Calculated properties

- EuTi(BO3)2 [R-3]: r2SCAN depth of the opposite-spin VBM below the overall VBM 3.54 eV, energy of the other spin channel's band edge above the conduction band minimum 0.31 eV
- Tutton salt (NH4)2Ni(SO4)2·6H2O: r²SCAN+U+rVV10 depth of the opposite-spin VBM below the overall VBM 0.34 eV, energy of the other spin channel's band edge above the conduction band minimum 0.30 eV